Calculated properties

r2SCAN+rVV10 run on RbLiBrCl (Cmcm) finished: field gradient Vzz (Rb) = -0.29 ×10²¹ V/m², field gradient's asymmetry (Rb) = 0.09, quadrupole coupling size (Rb) = 0.948 MHz, highest NQR line (Rb) = 0.475 MHz, field gradient Vzz (Li) = -0.007 ×10²¹ V/m², field gradient's asymmetry (Li) = 0.32
r2SCAN run on orthorhombic MgPdAuZn (Pmmm) finished: field gradient Vzz (Mg) = -0.50 ×10²¹ V/m², field gradient's asymmetry (Mg) = 0.51, quadrupole coupling size (Mg) = 2.38 MHz, highest NQR line (Mg) = 0.683 MHz, field gradient Vzz (Pd) = 2.67 ×10²¹ V/m², field gradient's asymmetry (Pd) = 0.99
r2SCAN run on rhombohedral BaYMg17 (R3m) finished: field gradient Vzz (Ba) = -0.70 ×10²¹ V/m², field gradient's asymmetry (Ba) = 0.00, quadrupole coupling size (Ba) = 3.97 MHz, highest NQR line (Ba) = 1.99 MHz, field gradient Vzz (Y) = 0.05 ×10²¹ V/m², field gradient's asymmetry (Y) = 0.00
r2SCAN+U run on rhombohedral Mg3Fe3O8 (R-3m) finished: field gradient Vzz (Mg) = -0.99 ×10²¹ V/m², field gradient's asymmetry (Mg) = 0.49, quadrupole coupling size (Mg) = 4.78 MHz, highest NQR line (Mg) = 1.37 MHz
r2SCAN run on SrNi5Sb2 (Immm) finished: field gradient Vzz (Sr) = 4.35 ×10²¹ V/m², field gradient's asymmetry (Sr) = 0.40, quadrupole coupling size (Sr) = 32.0 MHz, highest NQR line (Sr) = 5.27 MHz, field gradient Vzz (Sb) = -9.79 ×10²¹ V/m², field gradient's asymmetry (Sb) = 0.73
r2SCAN run on monoclinic ZrTiO4 (P21/c) finished: field gradient Vzz (Zr) = 9.62 ×10²¹ V/m², field gradient's asymmetry (Zr) = 0.49, quadrupole coupling size (Zr) = 41.0 MHz, highest NQR line (Zr) = 11.8 MHz, field gradient Vzz (Ti) = -2.81 ×10²¹ V/m², field gradient's asymmetry (Ti) = 0.83
r2SCAN run on orthorhombic Mg2Rh3Sb (Cmmm) finished: field gradient Vzz (Sb) = 1.82 ×10²¹ V/m², field gradient's asymmetry (Sb) = 0.79, quadrupole coupling size (Sb) = 23.9 MHz, highest NQR line (Sb) = 6.54 MHz
r2SCAN+U run on Fe5Sb(PO4)6 (P1) finished: field gradient Vzz (Sb) = 1.14 ×10²¹ V/m², field gradient's asymmetry (Sb) = 0.82, quadrupole coupling size (Sb) = 15.0 MHz, highest NQR line (Sb) = 4.08 MHz